We ran r2SCAN+DMFT at 600 K with a fixed double counting, paramagnetic on Ga<sub>7</sub>GeNi<sub>8</sub> (R3) (double counting: fixed, bands: r2scan, kelvin: 600) and found that its DMFT gap in the paramagnetic phase is 0.0 eV, its DMFT mass renormalization is 1.21, its linear specific-heat coefficient γ (DMFT, per f.u.) is 8.8 mJ/(mol K²), its maximum single-axis long-lived local moment of the paramagnetic phase from DMFT is 0.04 Bohr magnetons and its largest equal-time local moment ⟨m_z²⟩^(1/2) from dynamical mean-field theory (DMFT) is 0.98 Bohr magnetons. We ran r2SCAN+DMFT at 600 K with a fixed double counting, paramagnetic on Al<sub>12</sub>C<sub>12</sub>VY<sub>3</sub> (P-3m1) (double counting: fixed, bands: r2scan, kelvin: 600) and found that its DMFT gap in the paramagnetic phase is 0.0 eV, its maximum single-axis long-lived local moment of the paramagnetic phase from DMFT is 0.82 Bohr magnetons and its largest equal-time local moment ⟨m_z²⟩^(1/2) from dynamical mean-field theory (DMFT) is 2.03 Bohr magnetons. We ran PBEsol+DMFT at 600 K with a fixed double counting, paramagnetic on Co<sub>3</sub>Nb<sub>5</sub> (P4/mmm) (double counting: fixed, bands: pbesol, kelvin: 600) and found that its DMFT gap in the paramagnetic phase is 0.0 eV, its DMFT mass renormalization is 2.17, its linear specific-heat coefficient γ (DMFT, per f.u.) is 68.9 mJ/(mol K²), its maximum single-axis long-lived local moment of the paramagnetic phase from DMFT is 0.98 Bohr magnetons and its largest equal-time local moment ⟨m_z²⟩^(1/2) from dynamical mean-field theory (DMFT) is 1.77 Bohr magnetons. When AlInMn<sub>2</sub>Ti<sub>4</sub> (P-4m2) (double counting: fixed, bands: pbesol, kelvin: 600) is calculated with PBEsol+DMFT at 600 K with a fixed double counting, paramagnetic, the DMFT gap in the paramagnetic phase is 0.0 eV, the long-time local moment from DMFT is 1.54 Bohr magnetons and the DMFT instantaneous local magnetic moment is 2.65 Bohr magnetons. When CoCuSn<sub>2</sub>Zr<sub>2</sub> (I-42d) (double counting: fixed, bands: pbesol, kelvin: 600) is calculated with PBEsol+DMFT at 600 K with a fixed double counting, paramagnetic, the DMFT gap in the paramagnetic phase is 0.3 eV, the long-time local moment from DMFT is 0.04 Bohr magnetons and the DMFT instantaneous local magnetic moment is 1.399 Bohr magnetons. We ran PBEsol+DMFT at 600 K with a fixed double counting, paramagnetic on Cu<sub>2</sub>NiPd<sub>3</sub> (P-3m1) (double counting: fixed, bands: pbesol, kelvin: 600) and found that its DMFT gap in the paramagnetic phase is 0.0 eV, its maximum single-axis long-lived local moment of the paramagnetic phase from DMFT is 0.85 Bohr magnetons and its largest equal-time local moment ⟨m_z²⟩^(1/2) from dynamical mean-field theory (DMFT) is 1.07 Bohr magnetons. When Fe<sub>3</sub>NiP<sub>2</sub> (P-62m) (double counting: fixed, bands: r2scan, kelvin: 600) is calculated with r2SCAN+DMFT at 600 K with a fixed double counting, paramagnetic, the DMFT gap in the paramagnetic phase is 0.0 eV, the maximum single-axis long-lived local moment of the paramagnetic phase from DMFT is 1.00 Bohr magnetons and the largest equal-time local moment ⟨m_z²⟩^(1/2) from dynamical mean-field theory (DMFT) is 1.95 Bohr magnetons. When AlFe<sub>3</sub>Zr<sub>2</sub> (P6<sub>3</sub>/mmc) is calculated with r2SCAN+DMFT at 600 K with a fixed double counting, paramagnetic, the DMFT gap in the paramagnetic phase is 0.0 eV, the largest equal-time local moment ⟨m_z²⟩^(1/2) from dynamical mean-field theory (DMFT) is 2.01 Bohr magnetons and the maximum single-axis long-lived local moment of the paramagnetic phase from DMFT is 0.99 Bohr magnetons. We ran r2SCAN+DMFT at 600 K with a fixed double counting, paramagnetic on Mn<sub>5</sub>Ni<sub>2</sub>Ti<sub>2</sub>VZr<sub>2</sub> (Cm) (double counting: fixed, bands: r2scan, kelvin: 600) and found that its DMFT gap in the paramagnetic phase is 0.0 eV, its maximum single-axis long-lived local moment of the paramagnetic phase from DMFT is 1.31 Bohr magnetons and its largest equal-time local moment ⟨m_z²⟩^(1/2) from dynamical mean-field theory (DMFT) is 2.43 Bohr magnetons. We ran r2SCAN+DMFT at 600 K with a fixed double counting, paramagnetic on Mn2Zn2C (P-3m1, no. 164) (double counting: fixed, bands: r2scan, kelvin: 600) and found that its DMFT gap in the paramagnetic phase is 0.0 eV, its maximum single-axis long-lived local moment of the paramagnetic phase from DMFT is 1.33 Bohr magnetons and its largest equal-time local moment ⟨m_z²⟩^(1/2) from dynamical mean-field theory (DMFT) is 2.32 Bohr magnetons. When N<sub>8</sub>NaSr<sub>3</sub>Ti<sub>2</sub>V<sub>2</sub> (P4mm) (double counting: fixed, bands: r2scan, kelvin: 600) is calculated with r2SCAN+DMFT at 600 K with a fixed double counting, paramagnetic, the DMFT gap in the paramagnetic phase is 0.0 eV, the DMFT mass renormalization is 1.33, the linear specific-heat coefficient γ (DMFT, per f.u.) is 4.8 mJ/(mol K²), the maximum single-axis long-lived local moment of the paramagnetic phase from DMFT is 0.19 Bohr magnetons and the largest equal-time local moment ⟨m_z²⟩^(1/2) from dynamical mean-field theory (DMFT) is 1.63 Bohr magnetons. We ran r2SCAN+DMFT at 600 K, paramagnetic on OV (Pm-3m) (double counting: following, bands: r2scan, kelvin: 600) and found that its DMFT gap in the paramagnetic phase is 0.0 eV and its DMFT mass renormalization is 1.50. We ran r2SCAN+DMFT at 600 K with a fixed double counting, paramagnetic on GaMn<sub>2</sub>NZr<sub>3</sub> (Fd-3m) (double counting: fixed, bands: r2scan, kelvin: 600) and found that its DMFT gap in the paramagnetic phase is 0.0 eV, its long-time local moment from DMFT is 2.11 Bohr magnetons and its DMFT instantaneous local magnetic moment is 2.83 Bohr magnetons. We ran r2SCAN+DMFT at 600 K with a fixed double counting, paramagnetic on Fe3AlC (R-3m) (double counting: fixed, bands: r2scan, kelvin: 600) and found that its DMFT gap in the paramagnetic phase is 0.0 eV, its maximum single-axis long-lived local moment of the paramagnetic phase from DMFT is 0.63 Bohr magnetons and its largest equal-time local moment ⟨m_z²⟩^(1/2) from dynamical mean-field theory (DMFT) is 1.83 Bohr magnetons. When CaN<sub>2</sub>V (R-3m) (double counting: fixed, bands: r2scan, kelvin: 600) is calculated with r2SCAN+DMFT at 600 K with a fixed double counting, paramagnetic, the DMFT gap in the paramagnetic phase is 0.0 eV, the maximum single-axis long-lived local moment of the paramagnetic phase from DMFT is 0.47 Bohr magnetons and the largest equal-time local moment ⟨m_z²⟩^(1/2) from dynamical mean-field theory (DMFT) is 1.68 Bohr magnetons. We ran PBEsol+DMFT at 600 K with a fixed double counting, paramagnetic on C<sub>2</sub>ScTa (I4<sub>1</sub>/amd) and found that its DMFT gap in the paramagnetic phase is 0.0 eV, its DMFT mass renormalization is 1.01, its linear specific-heat coefficient γ (DMFT, per f.u.) is 1.4 mJ/(mol K²), its largest equal-time local moment ⟨m_z²⟩^(1/2) from dynamical mean-field theory (DMFT) is 1.60 Bohr magnetons and its maximum single-axis long-lived local moment of the paramagnetic phase from DMFT is 0.00 Bohr magnetons.